layered monoclinic GeS2, V_S, 4e position (0.33, 0.03, 0.8), grown under conditions most conducive to this defect
functional: r2SCAN+rVV10 with HSE06 band edges
energy of formation for net charge +2 with the electron chemical potential at the VBM: -0.33 eV
energy of formation for net charge +1 with the electron chemical potential at the VBM: 0.96 eV
energy of formation for net charge 0 with the electron chemical potential at the VBM: 0.91 eV
energy of formation for net charge -1 with the electron chemical potential at the VBM: 3.56 eV
energy of formation for net charge -2 with the electron chemical potential at the VBM: 6.47 eV

BaB2Se4 (space group Cccm), Eu_Ba, under the most favorable growth conditions for the defect
functional: r2SCAN+rVV10 with HSE06 band edges
energy of formation for net charge +1 with the electron chemical potential at the VBM: -0.18 eV
energy of formation for net charge 0 with the electron chemical potential at the VBM: 0.24 eV